SnO/WSi2N4 vdW heterojunction | r2SCAN+rVV10 with HSE06 band edges | conduction-band offset (SnO minus WSi2N4) 0.858 eV
AgP3O8 (space group #12) | r2SCAN shifted to the HSE06 gap | optical absorption edge at 1 μm⁻¹ (direct transitions only) 5.93 eV | calculated offset of the absorption onset above the band gap 1.02 eV | optical absorption edge at 10 μm⁻¹ (direct transitions only) 8.05 eV | direct-transition absorption coefficient α(589 nm) 0.00 per μm | maximum theoretical PV efficiency for a 0.5-micrometer-thick absorber (direct absorption only) 0.0 %
Heusler Cu2HfAl (space group #225) | r2SCAN | formation energy from the elements -0.37 eV/atom
Fr4Mg3H10 (space group #64) | r2SCAN | V/N 19.4 Å^3/atom
LiSrTa2O6(OH) (space group #40) | r2SCAN | powder SHG coefficient 3.61 pm/V | largest second-harmonic generation d coefficient for all-parallel polarisations 4.50 pm/V | Miller's delta 0.128 pm/V
SrMn3O4(10-10) surface (space group #186) | r2SCAN+U | surface ionization potential (IP) 2.79 eV
Hf2Cu2Ga3 (space group #63) | r2SCAN | V/N 15.9 Å^3/atom
Sn2TiSe5S (space group #8) | rev-vdW-DF2 | formation energy from the elements -0.60 eV/atom
Sr2GeSe4 (space group #40), Sr-site vacancy (V_Sr), site 4b at 0.25 0.19 0.45, in the growth that favours it most | r2SCAN+rVV10 with HSE06 band edges (remark: further charges may be stable) | energy of formation for net charge +2 with the electron chemical potential at the VBM 0.85 eV | energy of formation for net charge 0 with the electron chemical potential at the VBM 1.94 eV | energy of formation for net charge -1 with the electron chemical potential at the VBM 2.50 eV | energy of formation for net charge -2 with the electron chemical potential at the VBM 3.49 eV
Cs2MgCd2Se4 (space group #12) | r2SCAN+rVV10 | electron effective mass in a direction tilted 5 degrees from the a axis 0.21 mₑ | effective mass of electrons along the crystallographic b axis 0.23 mₑ | me* (5° from c*) 0.28 mₑ
ZnSnF6 (space group R-3), Al on Zn's site, in the growth that favours it most | r2SCAN with HSE06 band edges (remark: further charges may be stable) | energy of formation for net charge +1 with the electron chemical potential at the VBM -4.29 eV | energy of formation for net charge -1 with the electron chemical potential at the VBM 7.66 eV
Zr2AlSn (space group #11) | r2SCAN | calculated Eg^SOC 0.00 eV